DFT results

Compound; Space group; Functional; Result
CsZnSbBr6; P312; DFT-PBEsol; unit cell volume (9 atoms) 341.4 Å³
Sn6SiO8; #186; DFT-r2SCAN; "volume of the conventional unit cell 549.9 Å³; number of atoms in the cell 30; volume per atom 18.33 Å³"
Cs2CrGe3O9; P-1; PBE+U; unit cell volume (30 atoms) 475.5 Å³
YBiO2Se; Cmcm; DFT-HSE06; "unit cell volume 357.1 Å³; number of atoms in the cell 20; volume per atom 17.86 Å³"
Zn2Ag4Si2S7O; #1; DFT-PBEsol; "volume of the unit cell 313.7 Å³; number of atoms in the cell 16"
KMgP; P4/nmm; r2SCAN+rVV10; "unit cell volume (Z = 2) 147.2 Å³; volume per atom 24.54 Å³"
Ho3Pd2Ge3; Cmcm; DFT-r2SCAN; unit cell volume (Z = 4) 640.3 Å³
LaYO3; P-6m2; vdW-DF3-opt2; cell volume (Z = 1) 102.7 Å³